## tetragonal In2 Te8 Zn5 [I-4m2]
a search for surface states (r²SCAN+rVV10) results
remark: may differ on a face or cut of like energy
surface band gap (semilocal DFT): 1.11 eV

## trigonal ordered PtS1.5Te0.5 [P3m1], (0001) plane strained biaxially by -1.5%
HSE06+D3(BJ) results
remark: doubtful: it relaxed to a cell whose proportions differ from the given one's by over 8%
lowest q = 0 optical phonon frequency ν_opt (minus sign if imaginary): 48.45 cm⁻¹

## Cd3Hg3Se2S4 [Cm]
r²SCAN+SOC results
calculated minimum direct energy gap: 0.453 eV

## MgMnRh2C [P4/mmm]
r2SCAN meta-GGA results
unscreened Drude ħω_p: 3.57 eV
unscreened plasma energy (minimum over polarisation directions): 2.25 eV
energy of the lowest-lying plasmon: 10.45 eV
solar absorptance of an opaque sample: 46 %
T_lum (film thickness 10 nm): 22 %
energy width ΔE of the hyperbolic window: 0.00 eV